Calculated properties

compound & symmetry & method & unit cell volume (Z = 2) [Å³] \\
\hline
RuAl$_2$ & I4/mmm & PET-MAD-S 1.6 (machine-learned potential) & 82.54 \\